DFT results

amorphous Al₂HfO₅, S_Al, site-averaged / hybrid DFT (HSE06) (remark: this method missed its lab check; a learned potential made the glass) / vertical CTL (+2 → +1) vs. VBM 3.10 eV / vertical transition level (+2 → +1), depth below the conduction band minimum 2.63 eV / vertical CTL (0 → +1) vs. VBM 0.64 eV / vertical transition level (0 → +1), depth below the conduction band minimum 5.09 eV
amorphous La₂Si₂O₇, Hᵢ, site-averaged / hybrid DFT (HSE06) (remark: this method missed its lab check; a learned potential made the glass) / vertical CTL (-1 → 0) vs. VBM 0.24 eV / vertical transition level (-1 → 0), depth below the conduction band minimum 5.65 eV
amorphous Ta₂O₅, C_O, site-averaged / hybrid DFT (HSE06) (remark: this method missed its lab check; a learned potential made the glass; only 3 of 6 sites gave a value) / vertical CTL (+2 → +1) vs. VBM 4.41 eV / vertical transition level (+2 → +1), depth below the conduction band minimum 0.52 eV